We ran DFT-r2SCAN on LaCuAsO (P4/nmm) and found that its closest La–O contact distance is 2.38 Å and its closest Cu–As contact distance is 2.43 Å.
When TlDyP2Se6 (P2_1) is calculated with r²SCAN+rVV10, the closest P–Se contact distance is 2.13 Å, the closest Dy–Se contact distance is 2.95 Å and the closest Tl–Se contact distance is 3.22 Å.
When Ag2F5 (C2/c) is calculated with DFT-r2SCAN, the closest Ag–F contact distance is 1.96 Å.
We ran r²SCAN+rVV10 on K3HSe (Pm-3m) and found that its closest K–H contact distance is 2.55 Å and its closest K–Se contact distance is 3.60 Å.
We ran DFT-r2SCAN on Sr2LuSbO6 (R-3) and found that its closest Sb–O contact distance is 1.98 Å, its closest Lu–O contact distance is 2.18 Å and its closest Sr–O contact distance is 2.54 Å.
We ran DFT-r2SCAN on LiNd4AgO8 (Cmmm) and found that its closest Ag–O contact distance is 2.00 Å, its closest Li–O contact distance is 2.02 Å and its closest Nd–O contact distance is 2.35 Å.
When KSbO3 (Pn-3) is calculated with DFT-r2SCAN, the closest Sb–O contact distance is 1.97 Å and the closest K–O contact distance is 2.63 Å.
We ran DFT-r2SCAN on the Sc-Mg-Co compound Sc3MgCo8 (R3m) and found that its closest Co–Co contact distance is 2.41 Å, its closest Sc–Co contact distance is 2.79 Å and its closest Mg–Co contact distance is 2.82 Å.
We ran r²SCAN+rVV10 on SbOF3 (Cmcm) and found that its closest Sb–F contact distance is 1.86 Å and its closest Sb–O contact distance is 1.87 Å.
We ran r²SCAN+rVV10 on C9H10Cl2N2 (P-1) and found that its closest H–N contact distance is 1.05 Å, its closest C–H contact distance is 1.08 Å, its closest C–N contact distance is 1.33 Å, its closest C–C contact distance is 1.37 Å and its closest H–Cl contact distance is 2.00 Å.
When Sc13Mg2 (P-1) is calculated with DFT-r2SCAN, the closest Sc–Mg contact distance is 3.00 Å and the closest Sc–Sc contact distance is 3.04 Å.
When Fe2B3 (iron boride) (P6_3/mmc) is calculated with DFT-r2SCAN, the closest B–B contact distance is 1.77 Å and the closest Fe–B contact distance is 2.04 Å.
When CaAgPdF6 (C2/c) is calculated with DFT-r2SCAN, the closest Pd–F contact distance is 1.98 Å, the closest Ca–F contact distance is 2.22 Å and the closest Ag–F contact distance is 2.28 Å.
We ran r²SCAN+rVV10 on La6As2SeS3 (C2/m) and found that its closest La–S contact distance is 2.95 Å, its closest La–As contact distance is 3.00 Å and its closest La–Se contact distance is 3.06 Å.
We ran DFT-r2SCAN on Na3CrNp2N6 (sodium chromium neptunium nitride) (C2/m) and found that its closest Cr–N contact distance is 2.15 Å, its closest Np–N contact distance is 2.16 Å and its closest Na–N contact distance is 2.53 Å.
We ran DFT-r2SCAN on the La-Cu-Be compound LaCu12Be (Fm-3c) and found that its closest Cu–Be contact distance is 2.40 Å and its closest La–Cu contact distance is 3.34 Å.